Simulation summary

crystal & space group & method & remark & result \\
\hline
Nb2V2CN3 & Cmmm & PBEsol+DMFT & - & coefficient of the T-linear term in the electronic heat capacity 14.192 mJ/(mol K²) \\
Pt5CdP & P4/mmm & r²SCAN & - & E_above_hull 0.0 meV per atom; cohesion energy 5.11 eV atom⁻¹; density of states at the Fermi energy 0.39 per eV per atom; bare Sommerfeld coefficient 6.51 mJ/(mol K²); density 16.9 g/cm^3; DFT+SOC formation energy -0.371 eV atom⁻¹ \\
WMo$_{6}$Re$_{2}$C$_{9}$ & No. 189 & r2SCAN, harmonic, at constant volume & - & r2SCAN harmonic phonon heat capacity at 298 K 310 J/(mol K) \\
ordered YSe$_{0.5}$S$_{0.5}$ & No. 160 & r²SCAN & - & E_above_hull 0.0 meV per atom; cohesion energy 5.58 eV atom⁻¹; density of states at the Fermi energy 0.12 per eV per atom; bare Sommerfeld coefficient 0.56 mJ/(mol K²); density 5.28 g/cm^3 \\
BeCdSi2P4 & I-4 & r²SCAN & - & S$_{vib}$ at 50 K 12.0 J/(mol K); S$_{vib}$ at 100 K 43.2 J/(mol K); S$_{vib}$ at 200 K 111.2 J/(mol K); S$_{vib}$ at 298 K 169.6 J/(mol K); S$_{vib}$ at 600 K 293.6 J/(mol K); S$_{vib}$ at 1000 K 392.0 J/(mol K) \\
amorphous Si90Ba10 oxynitride with 55% N & - & r2SCAN+rVV10 & a learned potential made the glass & vibrational entropy at 300 K 1.56 k_B per atom; zero-point energy 104 meV per atom \\
Y2Mo3Ge4 & Pnma & r²SCAN & - & E_above_hull 0.0 meV per atom; cohesion energy 5.09 eV atom⁻¹; density of states at the Fermi energy 0.30 per eV per atom; bare Sommerfeld coefficient 6.30 mJ/(mol K²); density 7.87 g/cm^3 \\
amorphous Zr70B30 & - & r²SCAN & a learned potential made the glass & DOS at E$_{F}$ 0.77 per eV per atom; bare electronic specific heat coefficient 2.2 ×10⁻⁴ k_B/K per atom \\
Pt$_{2}$AuB & No. 166 & r²SCAN & - & E_above_hull 67 meV per atom; cohesion energy 5.39 eV atom⁻¹; density of states at the Fermi energy 0.20 per eV per atom; bare Sommerfeld coefficient 1.88 mJ/(mol K²); density 17.12 g/cm^3; DFT+SOC formation energy -0.117 eV atom⁻¹ \\
TaNbO5 & Cc & r²SCAN & - & C$_{V}$,m at 50 K 22.4 J/(mol K); C$_{V}$,m at 100 K 56.7 J/(mol K); C$_{V}$,m at 200 K 105.0 J/(mol K); C$_{V}$,m at 298 K 130.9 J/(mol K); C$_{V}$,m at 600 K 159.6 J/(mol K); C$_{V}$,m at 1000 K 168.7 J/(mol K) \\
BaTaO$_{3}$ & No. 221 & PBEsol & - & average linear thermal expansion coefficient at 300 K 6.142 10⁻⁶/K; mode-averaged Grüneisen parameter at T = 300 K 1.446; C$_{P}$(T = 300 K) 103.00 J/(mol K); S(298.15 K) 115.65 J/(mol K) \\
ZrMo6P4 & P-6m2 & PBEsol+DMFT & - & coefficient of the T-linear term in the electronic heat capacity 17.70 mJ/(mol K²) \\